DFT results

Formula	Space group	Functional	Result
C13H14N6O3	P-1	r2SCAN+rVV10	electrons per atom (filled shells, C 2p) 2.8; band centre from the valence band top (filled shells, C 2p) -4.53 eV; electrons per atom (filled shells, H 1s) 0.7; band centre from the valence band top (filled shells, H 1s) -4.87 eV; electrons per atom (filled shells, O 2p) 4.5; band centre from the valence band top (filled shells, O 2p) -3.75 eV
C7H9NOS	P21/c	r2SCAN+rVV10	electrons per atom (filled shells, N 2p) 4.2; band centre from the valence band top (filled shells, N 2p) -4.47 eV; electrons per atom (filled shells, S 3p) 2.6; band centre from the valence band top (filled shells, S 3p) -4.72 eV
Y3ZrNi8	R3m	DFT-r2SCAN	electrons per atom (filled shells, Y 4d) 2.4; band centre from the Fermi level (filled shells, Y 4d) -2.71 eV; electrons per atom (filled shells, Zr 4d) 3.1; band centre from the Fermi level (filled shells, Zr 4d) -2.57 eV; electrons per atom (filled shells, Ni 3d) 8.8; band centre from the Fermi level (filled shells, Ni 3d) -2.08 eV
Rh6SnSb	Fm-3m	DFT-r2SCAN	electrons per atom (filled shells, Rh 4d) 8.3; band centre from the Fermi level (filled shells, Rh 4d) -2.43 eV; electrons per atom (filled shells, Sn 5s) 1.3; band centre from the Fermi level (filled shells, Sn 5s) -8.41 eV; electrons per atom (filled shells, Sn 5p) 2.6; band centre from the Fermi level (filled shells, Sn 5p) -4.19 eV
La3Zn2In	Cmmm	DFT-r2SCAN	electrons per atom (filled shells, La 5d) 2.5; band centre from the Fermi level (filled shells, La 5d) -1.56 eV; electrons per atom (filled shells, La 4f) 0.1; band centre from the Fermi level (filled shells, La 4f) -0.90 eV; electrons per atom (filled shells, Zn 3d) 9.9; band centre from the Fermi level (filled shells, Zn 3d) -7.13 eV
Ru2HfAl	P4/mmm	DFT-r2SCAN	electrons per atom (filled shells, Ru 4d) 7.5; band centre from the Fermi level (filled shells, Ru 4d) -2.08 eV; electrons per atom (filled shells, Hf 5d) 2.8; band centre from the Fermi level (filled shells, Hf 5d) -2.58 eV; electrons per atom (filled shells, Al 3p) 2.1; band centre from the Fermi level (filled shells, Al 3p) -3.33 eV
Mg3Pt2	Immm	DFT-r2SCAN	electrons per atom (filled shells, Pt 5d) 9.4; band centre from the Fermi level (filled shells, Pt 5d) -3.37 eV
KUPuCl6	P-31c	r2SCAN+U	electrons per atom (filled shells, K 3p) 5.9; band centre from the valence band top (filled shells, K 3p) -15.61 eV; electrons per atom (filled shells, U 6d) 1.3; band centre from the valence band top (filled shells, U 6d) -6.02 eV; electrons per atom (filled shells, U 5f) 3.2; band centre from the valence band top (filled shells, U 5f) -1.42 eV
NaAg2MnBr6	R3	r2SCAN+U+rVV10	electrons per atom (filled shells, Ag 4d) 9.8; band centre from the Fermi level (filled shells, Ag 4d) -3.01 eV; electrons per atom (filled shells, Mn 3d) 5.2; band centre from the Fermi level (filled shells, Mn 3d) -3.64 eV; electrons per atom (filled shells, Br 4p) 5.5; band centre from the Fermi level (filled shells, Br 4p) -2.42 eV
NdMn3V4O12	R-3	r2SCAN+U	electrons per atom (filled shells, Nd 5d) 1.2; band centre from the valence band top (filled shells, Nd 5d) -4.89 eV; electrons per atom (filled shells, Mn 3d) 5.0; band centre from the valence band top (filled shells, Mn 3d) -4.75 eV; electrons per atom (filled shells, V 3d) 3.1; band centre from the valence band top (filled shells, V 3d) -2.89 eV
TbRh3B2	P6/mmm	DFT-r2SCAN	electrons per atom (filled shells, Tb 5d) 2.0; band centre from the Fermi level (filled shells, Tb 5d) -2.98 eV; electrons per atom (filled shells, Rh 4d) 8.2; band centre from the Fermi level (filled shells, Rh 4d) -3.32 eV; electrons per atom (filled shells, B 2p) 2.4; band centre from the Fermi level (filled shells, B 2p) -4.33 eV
KTlSnSe2	C2/m	r2SCAN+rVV10	electrons per atom (filled shells, K 3p) 6.0; band centre from the valence band top (filled shells, K 3p) -14.14 eV; electrons per atom (filled shells, Tl 6s) 1.8; band centre from the valence band top (filled shells, Tl 6s) -4.77 eV; electrons per atom (filled shells, Tl 6p) 1.1; electrons per atom (filled shells, Sn 5s) 1.7
Sr2GeSe4	P21/m	r2SCAN+rVV10	electrons per atom (filled shells, Ge 4s) 1.2; band centre from the valence band top (filled shells, Ge 4s) -9.71 eV; electrons per atom (filled shells, Ge 4p) 2.3; electrons per atom (filled shells, Se 4p) 4.9; band centre from the valence band top (filled shells, Se 4p) -1.99 eV
C15H12BrNO	P21	r2SCAN+rVV10	electrons per atom (filled shells, N 2p) 4.1; band centre from the valence band top (filled shells, N 2p) -5.66 eV; electrons per atom (filled shells, Br 4p) 5.0; band centre from the valence band top (filled shells, Br 4p) -3.16 eV
Mg16IrAl12	R3m	DFT-r2SCAN	electrons per atom (filled shells, Ir 5d) 8.4; band centre from the Fermi level (filled shells, Ir 5d) -2.87 eV; electrons per atom (filled shells, Al 3p) 3.0; band centre from the Fermi level (filled shells, Al 3p) -3.31 eV
CeCl3F	C2/m	r2SCAN+rVV10	electrons per atom (filled shells, F 2p) 5.4; band centre from the valence band top (filled shells, F 2p) -3.79 eV
KAsP2O8	P-3	DFT-r2SCAN	electrons per atom (filled shells, K 3p) 6.0; band centre from the valence band top (filled shells, K 3p) -10.36 eV; electrons per atom (filled shells, As 4s) 0.6; band centre from the valence band top (filled shells, As 4s) -11.62 eV; electrons per atom (filled shells, As 4p) 1.2; band centre from the valence band top (filled shells, As 4p) -7.90 eV
Pd5AgGe	P4/mmm	DFT-r2SCAN	electrons per atom (filled shells, Pd 4d) 9.4; band centre from the Fermi level (filled shells, Pd 4d) -2.50 eV; electrons per atom (filled shells, Ag 4d) 9.8; band centre from the Fermi level (filled shells, Ag 4d) -4.26 eV; electrons per atom (filled shells, Ge 4s) 1.4; band centre from the Fermi level (filled shells, Ge 4s) -9.51 eV
Ba2MnPd3As4	P-4m2	DFT-r2SCAN	electrons per atom (filled shells, Ba 5p) 6.0; band centre from the Fermi level (filled shells, Ba 5p) -13.28 eV; electrons per atom (filled shells, Mn 3d) 5.5; band centre from the Fermi level (filled shells, Mn 3d) -3.39 eV; electrons per atom (filled shells, Pd 4d) 9.3; band centre from the Fermi level (filled shells, Pd 4d) -3.12 eV
CeAuGe	P63/mmc	DFT-r2SCAN	electrons per atom (filled shells, Ce 5d) 2.0; band centre from the Fermi level (filled shells, Ce 5d) -2.94 eV; electrons per atom (filled shells, Ce 4f) 1.2; band centre from the Fermi level (filled shells, Ce 4f) -0.51 eV; electrons per atom (filled shells, Au 5d) 9.5; band centre from the Fermi level (filled shells, Au 5d) -5.37 eV
NbIrZn2	F-43m	DFT-r2SCAN	electrons per atom (filled shells, Nb 4d) 4.8; band centre from the valence band top (filled shells, Nb 4d) -2.67 eV; electrons per atom (filled shells, Ir 5d) 8.1; band centre from the valence band top (filled shells, Ir 5d) -3.15 eV; electrons per atom (filled shells, Zn 3d) 10; band centre from the valence band top (filled shells, Zn 3d) -7.53 eV
Ba4Au3Br	Cmmm	DFT-r2SCAN	electrons per atom (filled shells, Ba 5p) 6.0; band centre from the Fermi level (filled shells, Ba 5p) -14.47 eV; electrons per atom (filled shells, Au 5d) 9.9; band centre from the Fermi level (filled shells, Au 5d) -4.72 eV; electrons per atom (filled shells, Br 4p) 5.8; band centre from the Fermi level (filled shells, Br 4p) -5.55 eV
Ag3IrCl6F2	C2/m	DFT-r2SCAN	electrons per atom (filled shells, Ag 4d) 9.7; band centre from the Fermi level (filled shells, Ag 4d) -2.32 eV; electrons per atom (filled shells, Ir 5d) 7.2; band centre from the Fermi level (filled shells, Ir 5d) -3.11 eV; electrons per atom (filled shells, Cl 3p) 5.3; band centre from the Fermi level (filled shells, Cl 3p) -3.09 eV
In5SnBi	P4/mmm	DFT-r2SCAN	electrons per atom (filled shells, In 5s) 1.3; band centre from the Fermi level (filled shells, In 5s) -4.64 eV; electrons per atom (filled shells, In 5p) 1.7; band centre from the Fermi level (filled shells, In 5p) -3.60 eV; electrons per atom (filled shells, Sn 5s) 1.6; band centre from the Fermi level (filled shells, Sn 5s) -6.55 eV